spinel HgCr₂S₄ by r2SCAN+rVV10 => net magnetic moment 6.00 μB/formula unit
Li4FeCo3O8 in R-3m by DFT (LDA) (remark: another spin order may be lower) => magnetic moment 0.99 μB/formula unit